Simulation summary

Formula  Symmetry  Method  κ (magnetic hardness)  Upper limit of the energy product [kJ/m³]  μ₀M_spin [T]
orthorhombic Ca3 Mn1 P3  Imm2, No. 44  r2SCAN + spin-orbit coupling  0.72  16  0.29